monoclinic CrNaCs2O4 (P21) was studied in r2SCAN+U, where its energy above hull (E_hull) equals 0.0 meV atom⁻¹ and its mass density equals 4.38 g/cm^3. tetragonal NiPr2O4 (I4/mmm) was studied in r2SCAN+U (remark: 4f levels left out), where its energy above hull (E_hull) equals 21 meV atom⁻¹, its mass density equals 7.29 g/cm^3 and its net magnetic moment excluding 4f moments equals 0.00 μB per formula unit. rhombohedral cobalt orthotellurate (R3) was studied in r2SCAN+U, where its energy above hull (E_hull) equals 7 meV atom⁻¹, its mass density equals 6.15 g/cm^3 and its formation energy with SOC equals -1.285 eV/atom. trigonal Sr2SBr2 (P-3m1) was studied in r2SCAN+rVV10, where its energy above hull (E_hull) equals 49 meV atom⁻¹, its energy of cohesion equals 4.39 eV/atom and its mass density equals 3.77 g/cm^3. monoclinic Mn3MgCuO8 (Cm) was studied in r2SCAN+U, where its energy above hull (E_hull) equals 68 meV atom⁻¹ and its mass density equals 4.51 g/cm^3. As measured, Ba3PuO6 (phase not stated) has a formation enthalpy of -2997 kJ/mol (single crystal, 298.15 K). Ba3PuO6 (P21/c) was studied in r²SCAN, where its energy above hull (E_hull) equals 0.0 meV atom⁻¹, its energy of cohesion equals 5.65 eV/atom, its mass density equals 6.84 g/cm^3 and its formation energy with SOC equals -3.065 eV/atom. Within r²SCAN, Ce2UAs2N2 (C2/m) is found to have an energy above hull (E_hull) of 34 meV atom⁻¹, an energy of cohesion of 5.74 eV/atom, a mass density of 7.90 g/cm^3 and a formation energy with SOC of -1.658 eV/atom. monoclinic NpCuPb2O8 (C2/m) was studied in r²SCAN, where its energy above hull (E_hull) equals 63 meV atom⁻¹, its energy of cohesion equals 4.62 eV/atom, its mass density equals 8.55 g/cm^3 and its formation energy with SOC equals -1.542 eV/atom.